DFT results

Within an optimally tuned hybrid (PBE-based, with a spin-orbit correction), Ba2Sc2O5 in Pbam is found to have a theoretical smallest vertical gap minus fundamental gap at the optimally tuned hybrid level of 0.15 eV.
SrZn2N2 in P-3m1 was studied in an optimally tuned hybrid (PBE-based, with a spin-orbit correction), where its theoretical smallest vertical gap minus fundamental gap at the optimally tuned hybrid level equals 0.00 eV.